Crystal, Symmetry, Method, Result
CePtSi, I4_1md, rVV10+SOC, cell volume (Z = 4) 256.6 Å³
CHfNTa, P3m1, SevenNet-l3i5 (machine-learned potential), cell volume 46.54 Å³; number of formula units Z 1
Al2Cd2S6Zn, P1, DFT-r2SCAN, cell volume 255.0 Å³; number of formula units Z 1
W, Im-3m, EAM (force field), cell volume (2 atoms) 30.96 Å³
cubic O3PbZr, Pm-3m, LAK, cell volume 73.72 Å³; number of formula units Z 1; volume per atom 14.74 Å³
AuF3Rb, Pm-3m, DFT-r2SCAN, cell volume 87.15 Å³; number of formula units Z 1
HfZrSi2O8, I-4m2, PET-MAD-S 1.6+D3(BJ) (machine-learned potential), cell volume 259.1 Å³; number of formula units Z 2
BrCl2HRb4, P2/m, r2SCAN+D4, cell volume (Z = 1) 286.8 Å³
Al2As2GaInSb2, Pm, MS0, cell volume 219.5 Å³; number of atoms in the cell 8
AlGaO6Sc2, R3, DFT-PBE, "cell volume (hexagonal axes, 30 atoms) 319.6 Å³; volume per atom 10.65 Å³"
HoK3S3, C2/m, DFT-r2SCAN, cell volume 924.8 Å³; number of atoms in the cell 28
N12Ta5V5, P321, DFT-PBEsol, cell volume (22 atoms) 217.8 Å³; volume per atom 9.902 Å³
Ge3Mo2Ti3, P6_3/mcm, DFT-r2SCAN, cell volume 253.4 Å³; number of formula units Z 2; volume per atom 15.84 Å³
AuCu3In4, P2/m, DFT-PBE, cell volume (8 atoms) 164.4 Å³; volume per atom 20.55 Å³
Cu3VTe2Se2, Cmm2, r2SCAN+rVV10, cell volume (16 atoms) 369.4 Å³
BrCl2K3, P-3m1, optB86b-vdW, cell volume (Z = 1) 192.2 Å³
InSbNAs, P3m1, PET-OMat-S (machine-learned potential), cell volume (4 atoms) 93.47 Å³; volume per atom 23.37 Å³
Zr2Pd2InP, I-42d, DFT (LDA), cell volume (24 atoms) 451.7 Å³
Au2PbS5Sn, P3m1, DFT (LDA), cell volume 180.1 Å³; number of atoms in the cell 9
ScNi3Ru3P4, Pm, DFT-PBEsol, cell volume 138.2 Å³; number of atoms in the cell 11; volume per atom 12.56 Å³
FeGa2Rh, I4/mmm, DFT-r2SCAN, cell volume 106.4 Å³; number of atoms in the cell 8
Cu2GaInO4, P-3m1, BLYP, cell volume 108.2 Å³; number of formula units Z 1
Ba3Ca3Sr4, Pm, DFT-r2SCAN, cell volume 564.0 Å³; number of atoms in the cell 10
BaSrHf2O6, P4/mmm, DFT-PBE, cell volume (10 atoms) 146.6 Å³; volume per atom 14.66 Å³
N3PaSi, Pnma, DFT-r2SCAN, cell volume 203.2 Å³; number of formula units Z 4
N4RuTi2Zr, P-6m2, DFT-HSE06, cell volume (8 atoms) 82.65 Å³
CaLiBi, I4/mmm, DFT-r2SCAN, cell volume 334.5 Å³; number of atoms in the cell 12
CoFePd4Pt3, Cm, EAM (force field), cell volume 251.8 Å³; number of atoms in the cell 18; volume per atom 13.99 Å³
IrSbYb, Pnma, DFT-r2SCAN, cell volume (Z = 4) 252.5 Å³
Ir3AgZn4, Im-3m, DFT-r2SCAN, cell volume 221.3 Å³; number of formula units Z 2
N4YZr3, Pm-3m, LAK, cell volume 103.6 Å³; number of atoms in the cell 8; volume per atom 12.95 Å³
Ba3BiCaI5, Cmmm, vdW-DF-cx, cell volume (Z = 2) 963.6 Å³; volume per atom 48.18 Å³